Computed values

| crystal | space group | theory | remark | result |
|---|---|---|---|---|
| Ba2Au | Cmce | PET-MAD-S 1.6 (machine-learned potential) | - | volume of the unit cell 572.9 Å³; number of atoms in the cell 12 |
| MnPd | P63/mmc | PBE | not the ground state | volume of the unit cell 61.24 Å³; number of formula units Z 2; volume per atom 15.31 Å³ |
| Fe2CrSi2O8 | P-1 | PBE+U | - | volume of the unit cell (26 atoms) 297.2 Å³ |
| BaHfP2O8 | C2/m | PBEsol | - | volume of the unit cell (Z = 2) 355.1 Å³ |
| CdI2-type MgI2 | P-3m1 | RPBE | it relaxed far from the starting structure | volume of the unit cell 137.6 Å³; number of formula units Z 1 |
| TaZrF6 | Fm-3m | r2SCAN | - | volume of the unit cell (Z = 4) 571.7 Å³ |
| Pt14VTi | P4/mmm | r2SCAN | - | volume of the unit cell (Z = 1) 241.3 Å³ |
| AgNaCs2Cl6 | I4/mmm | r2SCAN+rVV10 | - | volume of the unit cell 570.6 Å³; number of formula units Z 2; volume per atom 28.53 Å³ |
| Ca2ZnIn2 | C2/m | SG4 | - | volume of the unit cell (Z = 4) 521.4 Å³ |
| PdSi3P4 | I-42m | r2SCAN | - | volume of the unit cell (Z = 2) 292.2 Å³ |
| Ba4Ca2SnGeTe8 | C2/m | HSE06 | - | volume of the unit cell (32 atoms) 1187 Å³ |
| Ga3NbTi4 | I4/mmm | SG4 | - | volume of the unit cell (Z = 2) 249.8 Å³ |
| BeMg2P2 | I41/acd | r2SCAN | - | volume of the unit cell 2819 Å³; number of atoms in the cell 160 |
| Zr4N3O | Cmmm | r2SCAN+SOC | - | volume of the unit cell 193.7 Å³; number of atoms in the cell 16; volume per atom 12.10 Å³ |
| HgZn3Te4 | R3m | Stillinger-Weber (force field) | - | volume of the unit cell (hexagonal axes) 710.9 Å³; number of formula units Z 3 |
| colquiriite-type GaCaLiF6 | - | PET-MAD-S 1.6 (machine-learned potential) | - | volume of the unit cell (Z = 2) 217.3 Å³ |
| PbSi3Ge4 | P3m1 | SCAN | - | volume of the unit cell (Z = 1) 186.9 Å³; volume per atom 23.37 Å³ |
| LiHfNO | Pmmn | MACE-MPA-0 (machine-learned potential) | - | volume of the unit cell 86.04 Å³; number of formula units Z 2; volume per atom 10.76 Å³ |
| Sn2TiLu3N2 | P3m1 | HSE06 | - | volume of the unit cell 142.2 Å³; number of formula units Z 1 |
| CuAuZrHf | Cmm2 | r2SCAN | - | volume of the unit cell (Z = 2) 146.8 Å³ |
| AlAuS2 | Cc | r2SCAN | - | volume of the unit cell 349.0 Å³; number of formula units Z 4 |
| SnIn3 | Pm-3m | PBEsol | - | volume of the unit cell (4 atoms) 103.4 Å³; volume per atom 25.86 Å³ |
| L10 PtNi | P4/mmm | PBE | - | volume of the unit cell 26.78 Å³; number of formula units Z 1 |
| W2S2TeSe | Imm2 | PET-MAD-S 1.6 (machine-learned potential) | - | volume of the unit cell (24 atoms) 502.6 Å³ |
| RuTiSr2O6 | Fm-3m | r2SCAN | - | volume of the unit cell 480.4 Å³; number of atoms in the cell 40 |
| ZnHg2MgSe4 | P-42m | PET-OMat-S (machine-learned potential) | - | volume of the unit cell 223.1 Å³; number of atoms in the cell 8 |
| In6NPSb4 | Pmm2 | r2SCAN | - | volume of the unit cell 353.6 Å³; number of formula units Z 1 |
| PbMnCl6 | R3 | LDA | - | volume of the unit cell (hexagonal axes, 24 atoms) 558.7 Å³ |
| SrCa3Ag6In2 | R3m | r2SCAN+SOC | - | volume of the unit cell (hexagonal axes) 843.0 Å³; number of atoms in the cell 36 |
| Ru2MnMg | R-3m | SevenNet-0 (machine-learned potential) | - | volume of the unit cell (hexagonal axes, Z = 3) 168.2 Å³ |
| Ag2BaGe3 | P6/mmm | PET-OMat-S (machine-learned potential) | - | volume of the unit cell 138.2 Å³; number of atoms in the cell 6 |
| V2TaKO8 | Pnma | r2SCAN | - | volume of the unit cell 728.2 Å³; number of atoms in the cell 48 |